RhIn7Cu8Se8S8 (space group C2, monoclinic); r2SCANh; largest atomic moment 0.62 μB; magnetisation 0.02 T
Zn3Ag4Mg (space group Pmm2, orthorhombic); r²SCAN; reflectance (450 nm) 65 %; reflectance (550 nm) 65 %; reflectance (633 nm) 74 %; reflectance (650 nm) 75 %